Formula; Symmetry; Functional; Result
cubic Mo3Co; Pm-3n; PBEsol; total spin moment 1.32 μB per formula unit
hexagonal Cr4GaAlC2; P-6m2; r²SCAN; total magnetic moment 0.00 μB/formula unit